| crystal | symmetry | theory | result |
|---|---|---|---|
| CaSn$_{2}$S$_{3}$ | I4/mmm | MN15 | volume per atom 24.5 Å3/atom |
| ordered Sr$_{0.25}$Ca$_{0.75}$Al$_{2}$ | R3m | r2SCAN | average Bader volume per Sr atom 19.0 Å3; average Bader volume per Ca atom 14.8 Å3; average Bader volume per Al atom 24.8 Å3 |